According to r²SCAN+U with independent particles and r²SCAN+U's gap, at long wavelengths, BaMnO3 (P63mc) (on the r2SCAN+U structure) has an optical index n of 2.30 and an optical anisotropy Δn of 0.286. According to SevenNet-0 (machine-learned potential), strontium hexafluorogermanate (SrGeF6) (Fm-3m) has a lowest ω_opt(Γ) (< 0 if imaginary) of -40.27 cm^-1.